1. rhombohedral MoSeTe in R3m, No. 160, nanosheet, 1 layer: PBE+D3(BJ) cleavage energy Ecl 0.6 J/m²
2. monoclinic GeAs in C2/m, sheet, 1 layer: r²SCAN+D3(BJ) cleavage energy Ecl 0.4 J/m²
3. monoclinic ZrHfS4 in C2/m, No. 12, nanosheet, 1 layer: PBE+D3(BJ) cleavage energy Ecl 0.4 J/m²
4. 2H-tin disulfide in P-3m1, No. 164, nanosheet, 2 layers: PBE+D3(BJ) cleavage energy Ecl 0.3 J/m²
5. CuSnO2 in P4mm, sheet, 1 layer: PBE+D3(BJ) (remark: doubtful) cleavage energy Ecl 0.4 J/m²
6. monoclinic SnSSe in C2/m, No. 12, nanosheet, 2 layers: PET-OMat-S+D3(BJ) (machine-learned potential) cleavage energy Ecl 0.4 J/m²
7. monoclinic TiHfS2Se2 in Cm, No. 8, nanosheet, 2 layers: r²SCAN+rVV10 cleavage energy Ecl 0.3 J/m²
8. InS in P-6m2, sheet, 1 layer: DFT-LDA cleavage energy Ecl 0.2 J/m²